Calculated properties

Compound; Symmetry; System; experiment; Theory; Result
YAgGe; P63mc; -; -; r2SCAN meta-GGA; "density 7.08 g/cc; energy relative to competing phases 44 meV per atom; cohesive energy 4.30 eV per atom; density of states at the Fermi energy 0.09 per eV per atom"
Sr2LuSbO6; Fm-3m; -; density = 6.9 g/cm³ (cubic); r2SCAN meta-GGA; "density 6.76 g/cc; energy relative to competing phases 36 meV per atom; cohesive energy 5.67 eV per atom"
TlF3; C2; no spin; TlF3 (Pnma): density = 8.65 g/cm³ (298 K); r2SCAN+rVV10; "density 8.76 g/cc; cohesive energy 3.24 eV per atom"
Li2Mg2In; R-3m; -; -; r2SCAN meta-GGA; "density 2.90 g/cc; energy relative to competing phases 15 meV per atom; cohesive energy 2.02 eV per atom; density of states at the Fermi energy 0.22 per eV per atom"
CsHgScTe3; Cmcm; -; -; r2SCAN meta-GGA; "density 5.84 g/cc; energy relative to competing phases 11 meV per atom; cohesive energy 3.05 eV per atom"
KBeP; P63/mmc; -; -; r2SCAN+rVV10; "density 2.13 g/cc; energy relative to competing phases 25 meV per atom; cohesive energy 3.35 eV per atom"
Tl2ZnSiSe4; I-4; -; -; r2SCAN+rVV10; "density 6.31 g/cc; energy relative to competing phases 53 meV per atom; cohesive energy 3.32 eV per atom"
RbHoSe2; R-3m; -; -; DFT (PBE); "density 5.50 g/cc; energy relative to competing phases -157 meV per atom"
CaMg2Ga2; I4/mmm; -; -; r2SCAN meta-GGA; "density 3.37 g/cc; energy relative to competing phases -2 meV per atom; cohesive energy 2.60 eV per atom; density of states at the Fermi energy 0.47 per eV per atom"
Mo3Au; Fm-3m; -; -; DFT (PBEsol); "density 12.74 g/cc; avg. NN distance r_NN 2.738 Å; unit cell dimension a 6.323 Å; average distance between Mo and its 8 nearest neighbours 2.738 Å; average distance between Au and its 8 nearest neighbours 2.738 Å"
ZrV2O7; Pa-3; -; density = 3.0223 g/cm³ (cubic, ceramic, 300 K, XRD Rietveld refinement); r2SCAN meta-GGA; "density 2.86 g/cc; energy relative to competing phases -37 meV per atom; cohesive energy 6.38 eV per atom"
La2GeP2O2; P-4m2; -; -; DFT (PBE); "density 5.24 g/cc; cohesive energy 5.54 eV per atom"
SrMn(PO4)2; P-3; -; -; r2SCAN+U; "density 3.90 g/cc; energy relative to competing phases 16 meV per atom"
CdMn2SnS4; Cmmm; -; -; r2SCAN meta-GGA; "density 4.85 g/cc; energy relative to competing phases 155 meV per atom; cohesive energy 3.56 eV per atom"
Ba3CuMnSbO9; Cmc2_1; -; -; r2SCAN meta-GGA; "density 6.58 g/cc; cohesive energy 4.96 eV per atom"
Li2CuFeF6; P1; -; -; r2SCAN+U; density 3.90 g/cc